At the r²SCAN0 level, HgPbS4Zn2 (I-42m) (remark: doubtful: it includes the strain energy of another functional's geometry) shows an energy of mixing from PbHg3S4 and PbZn3S4 in the I-42m structure of 8.287 meV/atom.